Calculated properties

V₅CaO₇ (P2₁) / r2SCAN+U / cell volume (Z = 2) 270.4 Å³
ZrHf₂C₂N (P3m1) / PET-MAD-S 1.6 (machine-learned potential) / cell volume 74.45 Å³ / number of formula units Z 1
OsFeSr₂O₆ (I4/mmm) / PBE+U / cell volume (Z = 2) 251.6 Å³ / volume per atom 12.58 Å³
ZrY₃N₄ (Cmmm) / r2SCAN / cell volume 221.4 Å³ / number of formula units Z 2
SnCd₃S₄ (P4/mmm) / rSCAN / cell volume 170.2 Å³ / number of atoms in the cell 8
Pt₂RhTi₃ (P4/mmm) / WC / cell volume (6 atoms) 89.46 Å³
Mo₃CrB₄ (Cm) / PET-OMat-S (machine-learned potential) / cell volume 159.0 Å³ / number of formula units Z 2
AgI (Cmme) / rVV10 / cell volume (8 atoms) 276.3 Å³
VTe₂ (R3m) / r2SCAN+D3(BJ)-ATM / cell volume (hexagonal axes, Z = 3) 235.4 Å³ / volume per atom 26.15 Å³
CrRuSb₂ (Pmc2₁) / SevenNet-0 (machine-learned potential) / cell volume 150.1 Å³ / number of formula units Z 2 / volume per atom 18.76 Å³
Ba4CaSn3 (I4/mcm) / r2SCAN / cell volume (32 atoms) 1343 Å³ / volume per atom 41.98 Å³
IrAgFr₂F₆ (Fm-3m) / r2SCAN / cell volume (Z = 4) 726.4 Å³
InSc₂CdN (P4/mmm) / r2SCAN / cell volume (Z = 1) 91.06 Å³ / volume per atom 18.21 Å³
SnAl₂PbO₆ (I-42m) / SevenNet-0 (machine-learned potential) / cell volume 218.0 Å³ / number of formula units Z 2 / volume per atom 10.90 Å³
AuPdCaP₂ (I-4m2) / PBEsol / cell volume 173.1 Å³ / number of atoms in the cell 10 / volume per atom 17.31 Å³
In₃CdZn₂Sr₃Ba₃ (Imm2) / PBEsol / cell volume (Z = 2) 789.7 Å³